Formula; Symmetry; Functional; Remark; Result
BaCuSe2; P4/nmm, no. 129; r²SCAN+rVV10; -; "ħω_p 3.47 eV; Fermi velocity v_F (rms) 5.98 ×10⁵ m/s; product of resistivity and mean free path 26.6 ×10⁻¹⁶ Ω m²; minimum plasma energy ħω_p 1.21 eV; ω_p,max 4.17 eV; best-axis ρλ 19.2 ×10⁻¹⁶ Ω m²"
SrP(10-10) (P-62m)/Bi2O2Se(103) (I4/mmm) heterointerface; -; r²SCAN+rVV10 with HSE06 band edges; -; "valence band offset ΔE_v (positive if lower in Bi2O2Se) 1.05 eV; conduction band offset ΔE_c (positive if lower in Bi2O2Se) 1.24 eV"
Mg5Zr3; P4/mmm, no. 123; r2SCAN; -; volume 22.7 Å3/atom
La2Pd3Si; Fmmm, no. 69; r2SCAN; -; "absorptive part of the interband relative permittivity at 0.5 eV 66; absorptive part of the interband relative permittivity at 0.75 eV 51; absorptive part of the interband relative permittivity at 1 eV 38; absorptive part of the interband relative permittivity at 1.25 eV 29; absorptive part of the interband relative permittivity at 1.5 eV 21; absorptive part of the interband relative permittivity at 2 eV 12"
CsLuW2O8; P-3m1, no. 164; r2SCAN; -; "modulus of rigidity 17 GPa; Young's modulus 41 GPa"
Cu12Ga3Al; P4/mmm, no. 123; r2SCAN; -; "number of electrons in occupied 3p states per Al atom 2.7; aluminum 3p band centre (filled states only, Fermi level at zero) -4.16 eV"
ZrVC; I-42d, no. 122; r²SCAN+SOC; -; heat of formation -0.49 eV per atom
Fe2RhPd; P4/mmm, no. 123; r2SCAN; -; "normalized volume derivative of the magnetic moment, (V/M)(dM/dV) 0.31; modulus of hydrostatic compression 188 GPa"
C6H2O2Cl4·3H2O; P-1, no. 2; r²SCAN+rVV10; -; "hole mass along the a-axis 2.2 m_e; effective mass of holes at 20° to the c-axis 12 m_e"
ScFe3Ge2; P6/mmm, no. 191; r2SCAN; -; "spectral reflectance R(λ) at 450 nm 49 %; spectral reflectance R(λ) at 550 nm 50 %; spectral reflectance R(λ) at 633 nm 55 %; spectral reflectance R(λ) at 650 nm 54 %"
CsCoCrCl6; C2, no. 5; r²SCAN+U+rVV10 shifted to the HSE06 gap; -; "c-axis refractive index at 589 nm 1.78; refractive index at 589 nm for light polarized along a 1.80; index of refraction for b-polarized light (589 nm) 1.80"
Ba2Th3Sn3C; P6_3/mcm, no. 193; r2SCAN; -; magnetization M 0.00 μB/atom
LaMnN2; Pmmn, no. 59; r²SCAN+SOC; -; "magnetocrystalline anisotropy energy per unit volume 0.18 MJ/m³; MCA energy 0.062 meV per magnetic atom"
LaCoAl4; Pmma; r2SCAN; -; "number of electrons in occupied 5d states per La atom 2.4; lanthanum 5d band centre (filled states only, Fermi level at zero) -2.68 eV; number of electrons in occupied 4f states per La atom 0.2; lanthanum 4f band centre (filled states only, Fermi level at zero) -1.69 eV; number of electrons in occupied 3d states per Co atom 8.1; cobalt 3d band centre (filled states only, Fermi level at zero) -2.17 eV"
Sc2NpPuO8; Cmmm, no. 65; r2SCAN; -; volume 13.3 Å3/atom
amorphous Si39Ti31Nb30 oxide; -; r²SCAN+rVV10; a learned potential made the glass; "average Born effective charge of Nb 5.70 e; average Born effective charge of O -2.15 e; average Born effective charge of Si 3.86 e; average Born effective charge of Ti 4.57 e"